{"compound": "Zn2SrO3", "space_group": "Cmmm, No. 65", "method": "CHGNet 0.3.0 (machine-learned potential)", "lowest ω_opt(Γ) (< 0 if imaginary) [cm⁻¹]": -169.4}
{"compound": "Hf2GaC", "space_group": "R-3m", "system": "(11-20) surface, 4.9 Å film", "method": "rev-vdW-DF2", "remark": "doubtful: it includes the strain energy of another functional's geometry", "surface formation energy [J m⁻²]": 2.65}